hexagonal Zr₂FeZn₃ intermetallic in P6₃/mmc, No. 194; optB86b-vdW (remark: another spin order may be lower); net magnetic moment 0.84 μB/formula unit